Calculations on Hf2TaMn3 in P63/mmc with DFT (PBEsol) yield an E_form of -0.18 eV/atom.

Calculations on PtPdNi2 in Pmmm, no. 47 with DFT (r2SCAN) yield an E_form of -0.05 eV/atom.